First-principles data

r²SCAN+rVV10 predicts that MgIn2GeN4 [Pmn21] (temperature: 300) has a lattice thermal conductivity in its best direction at 300 K by the Boltzmann equation in r2SCAN of 50.60 W/(m K), a mean lattice thermal conductivity with one isotope of each element at 300 K by the Boltzmann equation in r2SCAN of 47.18 W/(m K), a share of the heat-carrying phonons' scattering that is by four-phonon collisions in r2SCAN with dispersion forces at 300 K of 3.49 %, a free path beyond which half of the heat is carried at 300 K by the Boltzmann equation in r2SCAN of 341.7 nm, a lattice thermal conductivity along a at 300 K by the Boltzmann equation in r2SCAN of 50.60 W/(m K) and a lattice thermal conductivity along b at 300 K by the Boltzmann equation in r2SCAN of 43.07 W/(m K).
DFT-r2SCAN gives CdBi₄O₉ [P2/c, #13] a lattice thermal conductivity in its best direction at 300 K by the Boltzmann equation in r2SCAN of 1.47 W/(m K).
DFT-r2SCAN predicts that Y₂BaO₄ [Pnma, #62] has a lattice thermal conductivity in its best direction at 300 K by the Boltzmann equation in r2SCAN of 8.65 W/(m K).
DFT-r2SCAN gives AlZnRb₂As₂Br [P3m1, #156] a lattice thermal conductivity in its best direction at 300 K by the Boltzmann equation in r2SCAN of 2.18 W/(m K).
DFT-r2SCAN gives Y3BiO6 [R-3] a lattice thermal conductivity in its best direction at 300 K by the Boltzmann equation in r2SCAN of 3.34 W/(m K).
r²SCAN+rVV10 predicts that stannite HgCu₂SiTe₄ [I4̄2m, #121] (temperature: 300) has a lattice thermal conductivity in its best direction at 300 K by the Boltzmann equation in r2SCAN of 2.83 W/(m K), a mean lattice thermal conductivity with one isotope of each element at 300 K by the Boltzmann equation in r2SCAN of 2.63 W/(m K), a share of the heat-carrying phonons' scattering that is by four-phonon collisions at 300 K by the Boltzmann equation in r2SCAN of 21.9 %, a free path beyond which half of the heat is carried at 300 K by the Boltzmann equation in r2SCAN of 88.4 nm, a lattice thermal conductivity along a at 300 K by the Boltzmann equation in r2SCAN of 2.83 W/(m K) and a lattice thermal conductivity along b at 300 K by the Boltzmann equation in r2SCAN of 2.83 W/(m K).
DFT-r2SCAN gives Al₂TlRbO₄ [R3, #146] a lattice thermal conductivity in its best direction at 300 K by the Boltzmann equation in r2SCAN of 3.86 W/(m K).
r²SCAN+rVV10 gives hexagonal Y₂O₂S [P3̄m1, #164] a lattice thermal conductivity in its best direction at 300 K by the Boltzmann equation in r2SCAN of 19.48 W/(m K).
r²SCAN+rVV10 predicts that MoSCl [F-43m] (temperature: 300) has a lattice thermal conductivity in its best direction at 300 K by the Boltzmann equation in r2SCAN of 7.80 W/(m K), a mean lattice thermal conductivity with one isotope of each element at 300 K by the Boltzmann equation in r2SCAN of 8.09 W/(m K), a share of the heat-carrying phonons' scattering that is by four-phonon collisions at 300 K by the Boltzmann equation in r2SCAN of 2.0 %, a free path beyond which half of the heat is carried at 300 K by the Boltzmann equation in r2SCAN of 73.6 nm, a lattice thermal conductivity along a at 300 K by the Boltzmann equation in r2SCAN of 7.80 W/(m K) and a lattice thermal conductivity along b at 300 K by the Boltzmann equation in r2SCAN of 7.80 W/(m K).
r²SCAN+rVV10 gives wurtzite InSb [P63mc] (temperature: 300) a lattice thermal conductivity in its best direction at 300 K by the Boltzmann equation in r2SCAN of 11.72 W/(m K), a mean lattice thermal conductivity with one isotope of each element at 300 K by the Boltzmann equation in r2SCAN of 11.60 W/(m K), a free path beyond which half of the heat is carried at 300 K by the Boltzmann equation in r2SCAN of 174.4 nm, a lattice thermal conductivity along a at 300 K by the Boltzmann equation in r2SCAN of 11.72 W/(m K) and a lattice thermal conductivity along b at 300 K by the Boltzmann equation in r2SCAN of 11.72 W/(m K). In experiments on InSb (F-43m), the thermal conductivity is 0.17 W/(cm K) (273 K).
DFT-r2SCAN predicts that AlSbO₄ [I4₁md, #109] (temperature: 300) has a lattice thermal conductivity in its best direction at 300 K by the Boltzmann equation in r2SCAN of 31.20 W/(m K), a mean lattice thermal conductivity with one isotope of each element at 300 K by the Boltzmann equation in r2SCAN of 28.76 W/(m K), a share of the heat-carrying phonons' scattering that is by four-phonon collisions at 300 K by the Boltzmann equation in r2SCAN of 1.9 %, a free path beyond which half of the heat is carried at 300 K by the Boltzmann equation in r2SCAN of 81.1 nm, a lattice thermal conductivity along a at 300 K by the Boltzmann equation in r2SCAN of 27.23 W/(m K) and a lattice thermal conductivity along b at 300 K by the Boltzmann equation in r2SCAN of 27.23 W/(m K).
DFT-r2SCAN gives NiAs-type MgSe (temperature: 300) a lattice thermal conductivity in its best direction at 300 K by the Boltzmann equation in r2SCAN of 6.11 W/(m K), a mean lattice thermal conductivity with one isotope of each element at 300 K by the Boltzmann equation in r2SCAN of 5.06 W/(m K), a share of the heat-carrying phonons' scattering that is by four-phonon collisions at 300 K by the Boltzmann equation in r2SCAN of 9.1 %, a free path beyond which half of the heat is carried at 300 K by the Boltzmann equation in r2SCAN of 11.3 nm, a lattice thermal conductivity along a at 300 K by the Boltzmann equation in r2SCAN of 4.29 W/(m K) and a lattice thermal conductivity along b at 300 K by the Boltzmann equation in r2SCAN of 4.29 W/(m K).
DFT-r2SCAN predicts that Ga₂MgSiN₄ [I4̄2m, #121] has a lattice thermal conductivity in its best direction at 300 K by the Boltzmann equation in r2SCAN of 88.98 W/(m K).
DFT-r2SCAN predicts that La₄BaSi₃O₁₃ [P6₃, #173] (temperature: 300) has a lattice thermal conductivity in its best direction at 300 K by the Boltzmann equation in r2SCAN of 1.34 W/(m K), a mean lattice thermal conductivity with one isotope of each element at 300 K by the Boltzmann equation in r2SCAN of 1.34 W/(m K), a share of the heat-carrying phonons' scattering that is by four-phonon collisions at 300 K by the Boltzmann equation in r2SCAN of 23.3 %, a free path beyond which half of the heat is carried at 300 K by the Boltzmann equation in r2SCAN of 13.7 nm, a lattice thermal conductivity along a at 300 K by the Boltzmann equation in r2SCAN of 1.34 W/(m K) and a lattice thermal conductivity along b at 300 K by the Boltzmann equation in r2SCAN of 1.34 W/(m K).
DFT-r2SCAN gives SmN [Fm3̄m, #225] a lattice thermal conductivity in its best direction at 300 K by the Boltzmann equation in r2SCAN of 11.13 W/(m K) and a rise in the lattice thermal conductivity in r2SCAN at 300 K with one isotope of each element of 2.67 %.
DFT-r2SCAN gives β-B2O3 [Cmc21] (temperature: 300) a lattice thermal conductivity in its best direction at 300 K by the Boltzmann equation in r2SCAN of 117.39 W/(m K), a mean lattice thermal conductivity with one isotope of each element at 300 K by the Boltzmann equation in r2SCAN of 112.50 W/(m K), a share of the heat-carrying phonons' scattering that is by four-phonon collisions at 300 K by the Boltzmann equation in r2SCAN of 2.2 %, a free path beyond which half of the heat is carried at 300 K by the Boltzmann equation in r2SCAN of 163.0 nm, a lattice thermal conductivity along a at 300 K by the Boltzmann equation in r2SCAN of 117.39 W/(m K) and a lattice thermal conductivity along b at 300 K by the Boltzmann equation in r2SCAN of 98.46 W/(m K). In experiments on B2O3 (amorphous), the thermal conductivity is 0.52 W/(m K) (298 K, hot-wire).